Computed values

We ran DFT (r2SCAN) on CaPd3O4 (space group No. 223) and found that its shear modulus is 61 GPa and its Young's modulus is 164 GPa.
When BaCoP (space group P4/nmm) is calculated with r2SCAN+rVV10, the volume is 24 Å³/atom.
When Nb14IrGa (space group No. 65) is calculated with DFT (r2SCAN), the mean Bader basin volume (Nb) is 17.2 Å³, the mean Bader basin volume (Ir) is 22.9 Å³ and the mean Bader basin volume (Ga) is 17.4 Å³.
We ran r2SCAN + spin-orbit coupling on Li5PSe4F2 (space group No. 38) and found that its r2SCAN gap with the coupling is 1.63 eV.